## hexagonal AlInN2 in P-6m2, hexagonal
PET-MAD-S 1.6 (machine-learned potential) results
conventional cell volume (4 atoms): 50.08 Å³
volume per atom: 12.52 Å³